Calculated properties

iron vanadium sulfide (FeV2S4) in No. 1; r2SCAN; bandwidth of the spin-wave dispersion: 323 meV
WCr4Ir in F-43m; r2SCAN; bandwidth of the spin-wave dispersion: 151 meV
CaSc5In3 in P63/mcm; r2SCAN; bandwidth of the spin-wave dispersion: 251 meV
sodium cobalt hafnium sulfide (NaCoHfS3) in No. 11; r2SCAN; bandwidth of the spin-wave dispersion: 90 meV
calcium iron silicide (CaFeSi2) in No. 11; r2SCAN; bandwidth of the spin-wave dispersion: 262 meV; largest spin-wave velocity: 60 km/s